{"formula": "CaNiO3", "sg": "Pnma", "xc": "r2SCAN+U", "volume of the unit cell (Z = 4) [Å³]": 219.8}
{"formula": "Ca2AuSb", "sg": "I4/mmm", "xc": "GGA-PBEsol", "volume of the unit cell (8 atoms) [Å³]": 202.6}
{"formula": "CuBiSb2", "sg": "P-3", "xc": "r2SCAN+rVV10", "volume of the unit cell (24 atoms) [Å³]": 649.9}
{"formula": "cubic LaTiO3", "sg": "Pm-3m", "xc": "GGA-PBE", "volume of the unit cell (5 atoms) [Å³]": 61.83}
{"formula": "lithium aluminum iodide (LiAlI4)", "sg": "P-4m2", "xc": "PBE+D3(BJ)", "volume of the unit cell (6 atoms) [Å³]": 199.5}
{"formula": "BiScO4", "sg": "Cmmm", "xc": "r²SCAN", "volume of the unit cell (12 atoms) [Å³]": 154.6}
{"formula": "Si4C3Ge", "sg": "P-43m", "xc": "r²SCAN", "volume of the unit cell (8 atoms) [Å³]": 101.2}
{"formula": "MgZrNi2", "sg": "Fm-3m", "xc": "GGA-PBEsol", "volume of the unit cell [Å³]": 235.4, "number of atoms in the cell": 16}